Simulation summary

At the DFT (r2SCAN) level, orthorhombic Ba<sub>4</sub>TiIr<sub>2</sub>O<sub>10</sub> [#36] shows an occupation n_5p per Ba atom of 5.9, a band center ε_5p − E<sub>VBM</sub> of occupied Ba states of -12.06 eV, an occupation n_3d per Ti atom of 2.1, a band center ε_3d − E<sub>VBM</sub> of occupied Ti states of -4.09 eV, an occupation n_5d per Ir atom of 6.7 and a band center ε_5d − E<sub>VBM</sub> of occupied Ir states of -3.85 eV. At the DFT (r2SCAN) level, orthorhombic Ti<sub>5</sub>Nb<sub>5</sub>As<sub>6</sub> [#38] shows an occupation n_3d per Ti atom of 3.1, a barycentre of the filled part of the Ti 3d band referenced to the Fermi energy of -2.06 eV, an occupation n_4d per Nb atom of 4.4, a barycentre of the filled part of the Nb 4d band referenced to the Fermi energy of -2.40 eV, an occupation n_4s per As atom of 1.5 and a barycentre of the filled part of the As 4s band referenced to the Fermi energy of -12.43 eV. At the DFT (r2SCAN) level, orthorhombic MgCu<sub>2</sub>Ga<sub>3</sub> [#71] shows an occupation n_3d per Cu atom of 9.7, a barycentre of the filled part of the Cu 3d band referenced to the Fermi energy of -3.68 eV, an occupation n_4s per Ga atom of 1.2, a barycentre of the filled part of the Ga 4s band referenced to the Fermi energy of -6.44 eV, an occupation n_4p per Ga atom of 2.4 and a barycentre of the filled part of the Ga 4p band referenced to the Fermi energy of -3.75 eV. According to r2SCAN+rVV10, monoclinic Cs<sub>2</sub>SnSe<sub>3</sub> [#12] has an occupation n_5p per Cs atom of 6.0, a band center ε_5p − E<sub>VBM</sub> of occupied Cs states of -7.60 eV, an occupation n_5s per Sn atom of 1.2, a band center ε_5s − E<sub>VBM</sub> of occupied Sn states of -7.47 eV, an occupation n_5p per Sn atom of 2.1 and an occupation n_4p per Se atom of 4.8. At the DFT (r2SCAN) level, SrAu6InSb2 [Cmcm] shows an occupation n_5s per Sb atom of 1.8, a barycentre of the filled part of the Sb 5s band referenced to the Fermi energy of -9.65 eV, an occupation n_5p per Sb atom of 3.7 and a barycentre of the filled part of the Sb 5p band referenced to the Fermi energy of -3.37 eV. At the DFT (r2SCAN) level, monoclinic Ca<sub>4</sub>Ni<sub>3</sub>C<sub>4</sub>N [#12] shows an occupation n_3d per Ni atom of 8.8, a barycentre of the filled part of the Ni 3d band referenced to the Fermi energy of -2.38 eV, an occupation n_2p per C atom of 3.3, a barycentre of the filled part of the C 2p band referenced to the Fermi energy of -5.05 eV, an occupation n_2p per N atom of 4.5 and a barycentre of the filled part of the N 2p band referenced to the Fermi energy of -5.94 eV. According to r2SCAN+rVV10, Ba2Au5Bi3 [Ibam] has an occupation n_5p per Ba atom of 6.0, a barycentre of the filled part of the Ba 5p band referenced to the Fermi energy of -13.93 eV, an occupation n_5d per Au atom of 9.8, a barycentre of the filled part of the Au 5d band referenced to the Fermi energy of -4.46 eV, an occupation n_6s per Bi atom of 1.9 and a barycentre of the filled part of the Bi 6s band referenced to the Fermi energy of -11.15 eV. According to DFT (r2SCAN), tetragonal Pd<sub>2</sub>CuGa [#139] has an occupation n_4d per Pd atom of 9.3, a barycentre of the filled part of the Pd 4d band referenced to the Fermi energy of -3.50 eV, an occupation n_3d per Cu atom of 9.8, a barycentre of the filled part of the Cu 3d band referenced to the Fermi energy of -2.65 eV, an occupation n_4s per Ga atom of 1.2 and a barycentre of the filled part of the Ga 4s band referenced to the Fermi energy of -7.27 eV. According to r2SCAN+U, Cs2Sr2NpO6 [C2/m] has an occupation n_5p per Cs atom of 5.9, a band center ε_5p − E<sub>VBM</sub> of occupied Cs states of -7.72 eV, an occupation n_6d per Np atom of 1.7, a band center ε_6d − E<sub>VBM</sub> of occupied Np states of -2.55 eV, an occupation n_5f per Np atom of 3.5 and a band center ε_5f − E<sub>VBM</sub> of occupied Np states of -1.03 eV. At the DFT (r2SCAN) level, monoclinic Pd<sub>4</sub>InSn [#12] shows an occupation n_4d per Pd atom of 9.4, a barycentre of the filled part of the Pd 4d band referenced to the Fermi energy of -2.89 eV, an occupation n_5s per In atom of 1.0, a barycentre of the filled part of the In 5s band referenced to the Fermi energy of -6.64 eV, an occupation n_5p per In atom of 2.0 and a barycentre of the filled part of the In 5p band referenced to the Fermi energy of -3.80 eV. According to DFT (r2SCAN), orthorhombic Mg<sub>2</sub>Hf<sub>4</sub>Zr [#65] has an occupation n_5d per Hf atom of 3.1, a barycentre of the filled part of the Hf 5d band referenced to the Fermi energy of -1.61 eV, an occupation n_4d per Zr atom of 3.2 and a barycentre of the filled part of the Zr 4d band referenced to the Fermi energy of -1.35 eV. At the DFT (r2SCAN) level, LiMgRhH6 [P-43m] shows an occupation n_4d per Rh atom of 8.4, a band center ε_4d − E<sub>VBM</sub> of occupied Rh states of -1.87 eV, an occupation n_1s per H atom of 1.3 and a band center ε_1s − E<sub>VBM</sub> of occupied H states of -2.63 eV. At the DFT (r2SCAN) level, rhombohedral EuIr<sub>3</sub>Ge<sub>7</sub> [#167] shows an occupation n_4s per Ge atom of 1.4, a barycentre of the filled part of the Ge 4s band referenced to the Fermi energy of -8.72 eV, an occupation n_4p per Ge atom of 2.6 and a barycentre of the filled part of the Ge 4p band referenced to the Fermi energy of -4.11 eV. At the DFT (r2SCAN) level, tetragonal ordered Sr<sub>3</sub>Mg<sub>0.5</sub>Zn<sub>0.5</sub> [#139] shows an occupation n_3d per Zn atom of 10 and a barycentre of the filled part of the Zn 3d band referenced to the Fermi energy of -7.05 eV. According to DFT (r2SCAN), orthorhombic Sr<sub>3</sub>B<sub>2</sub>N<sub>4</sub> [#71] has an occupation n_2p per B atom of 1.5, a band center ε_2p − E<sub>VBM</sub> of occupied B states of -3.42 eV, an occupation n_2p per N atom of 4.4 and a band center ε_2p − E<sub>VBM</sub> of occupied N states of -2.52 eV. According to DFT (r2SCAN), monoclinic Y<sub>6</sub>BiP<sub>3</sub>S<sub>2</sub> [#12] has an occupation n_4d per Y atom of 2.0, an occupation n_6s per Bi atom of 1.5, a barycentre of the filled part of the Bi 6s band referenced to the Fermi energy of -11.31 eV, an occupation n_6p per Bi atom of 3.8, a barycentre of the filled part of the Bi 6p band referenced to the Fermi energy of -2.57 eV and an occupation n_3p per P atom of 4.0. According to DFT (r2SCAN), Rh4CuGe2 [R-3m] has an occupation n_4p per Ge atom of 2.7 and a barycentre of the filled part of the Ge 4p band referenced to the Fermi energy of -4.26 eV. At the DFT (r2SCAN) level, orthorhombic LaPd<sub>5</sub>Ga<sub>7</sub> [#44] shows an occupation n_5d per La atom of 2.2, a barycentre of the filled part of the La 5d band referenced to the Fermi energy of -2.80 eV, an occupation n_4f per La atom of 0.2, a barycentre of the filled part of the La 4f band referenced to the Fermi energy of -2.19 eV, an occupation n_4d per Pd atom of 9.2 and a barycentre of the filled part of the Pd 4d band referenced to the Fermi energy of -3.52 eV. According to DFT (r2SCAN), rhombohedral RbHoO<sub>2</sub> [#166] has an occupation n_4p per Rb atom of 5.9, a band center ε_4p − E<sub>VBM</sub> of occupied Rb states of -10.00 eV, an occupation n_5d per Ho atom of 1.3, a band center ε_5d − E<sub>VBM</sub> of occupied Ho states of -1.63 eV, an occupation n_2p per O atom of 5.1 and a band center ε_2p − E<sub>VBM</sub> of occupied O states of -1.08 eV. According to DFT (r2SCAN), tetragonal V<sub>2</sub>Rh<sub>9</sub>Pt [#123] has an occupation n_3d per V atom of 3.7, a barycentre of the filled part of the V 3d band referenced to the Fermi energy of -2.36 eV, an occupation n_4d per Rh atom of 8.2, a barycentre of the filled part of the Rh 4d band referenced to the Fermi energy of -3.08 eV, an occupation n_5d per Pt atom of 8.9 and a barycentre of the filled part of the Pt 5d band referenced to the Fermi energy of -3.60 eV. According to DFT (r2SCAN), BaSrPt8B2 [P6/mmm] has an occupation n_5p per Ba atom of 6.0, a barycentre of the filled part of the Ba 5p band referenced to the Fermi energy of -12.61 eV, an occupation n_5d per Pt atom of 9.0, a barycentre of the filled part of the Pt 5d band referenced to the Fermi energy of -3.16 eV, an occupation n_2p per B atom of 2.6 and a barycentre of the filled part of the B 2p band referenced to the Fermi energy of -5.15 eV. At the r2SCAN+rVV10 level, monoclinic BiCdO<sub>2</sub>I [#11] shows an occupation n_6s per Bi atom of 1.7, a band center ε_6s − E<sub>VBM</sub> of occupied Bi states of -8.52 eV, an occupation n_6p per Bi atom of 1.5, a band center ε_6p − E<sub>VBM</sub> of occupied Bi states of -3.53 eV, an occupation n_4d per Cd atom of 9.9 and a band center ε_4d − E<sub>VBM</sub> of occupied Cd states of -7.23 eV. According to DFT (r2SCAN), orthorhombic CeRhGa [#62] has an occupation n_5d per Ce atom of 2.3, a barycentre of the filled part of the Ce 5d band referenced to the Fermi energy of -2.38 eV, an occupation n_4f per Ce atom of 1.1, a barycentre of the filled part of the Ce 4f band referenced to the Fermi energy of -0.41 eV, an occupation n_4d per Rh atom of 8.3 and a barycentre of the filled part of the Rh 4d band referenced to the Fermi energy of -2.62 eV. According to r2SCAN+rVV10, GeOSe [P21/c] has an occupation n_4s per Ge atom of 0.9, a band center ε_4s − E<sub>VBM</sub> of occupied Ge states of -8.59 eV, an occupation n_4p per Ge atom of 1.3, a band center ε_4p − E<sub>VBM</sub> of occupied Ge states of -4.15 eV, an occupation n_2p per O atom of 5.0 and a band center ε_2p − E<sub>VBM</sub> of occupied O states of -3.66 eV. According to r2SCAN+U, PuNbO4 [C2/c] has an occupation n_2p per O atom of 4.8 and a band center ε_2p − E<sub>VBM</sub> of occupied O states of -4.59 eV. At the DFT (r2SCAN) level, Gd3ONSe2 [C2/m] shows an occupation n_2p per N atom of 4.0, a band center ε_2p − E<sub>VBM</sub> of occupied N states of -1.07 eV, an occupation n_4p per Se atom of 4.7 and a band center ε_4p − E<sub>VBM</sub> of occupied Se states of -1.72 eV. According to DFT (r2SCAN), orthorhombic TiW<sub>5</sub> [#65] has an occupation n_3d per Ti atom of 2.9, a barycentre of the filled part of the Ti 3d band referenced to the Fermi energy of -1.56 eV, an occupation n_5d per W atom of 5.0 and a barycentre of the filled part of the W 5d band referenced to the Fermi energy of -2.59 eV. According to DFT (r2SCAN), hexagonal Ni<sub>2</sub>HfGe [#194] has an occupation n_4p per Ge atom of 3.2 and a barycentre of the filled part of the Ge 4p band referenced to the Fermi energy of -4.15 eV. According to DFT (r2SCAN), Sc3MnGa5 [Amm2] has an occupation n_4p per Ga atom of 2.5 and a barycentre of the filled part of the Ga 4p band referenced to the Fermi energy of -3.24 eV. At the DFT (r2SCAN) level, rhombohedral KCa<sub>12</sub>Si<sub>4</sub>O<sub>18</sub>(SO<sub>4</sub>)<sub>2</sub>F [#166] shows an occupation n_3p per K atom of 6.0, a band center ε_3p − E<sub>VBM</sub> of occupied K states of -12.06 eV, an occupation n_3p per Si atom of 0.9, a band center ε_3p − E<sub>VBM</sub> of occupied Si states of -3.73 eV, an occupation n_3p per S atom of 1.2 and a band center ε_3p − E<sub>VBM</sub> of occupied S states of -7.33 eV. At the r2SCAN+rVV10 level, trigonal ordered W<sub>0.25</sub>Mo<sub>0.75</sub>Te<sub>1.5</sub>Se<sub>0.5</sub> [#156] shows an occupation n_5p per Te atom of 4.1, a band center ε_5p − E<sub>VBM</sub> of occupied Te states of -3.19 eV, an occupation n_4p per Se atom of 4.2 and a band center ε_4p − E<sub>VBM</sub> of occupied Se states of -3.79 eV. At the r2SCAN+rVV10 level, triclinic CsKGeTe<sub>3</sub> [#2] shows an occupation n_4p per Ge atom of 2.5, an occupation n_5s per Te atom of 1.8, a band center ε_5s − E<sub>VBM</sub> of occupied Te states of -9.98 eV, an occupation n_5p per Te atom of 4.6 and a band center ε_5p − E<sub>VBM</sub> of occupied Te states of -1.30 eV.